DFT results

formula; space group; theory; result; experiment
Zr5TiO2; P21; DFT (r2SCAN); volume 17.2 Å³ per atom; -
2H-TaTe2; P63/mmc; r2SCAN+rVV10; density 8.75 g/cm³; TaTe2 (C2/m): density 9.4 g/cm³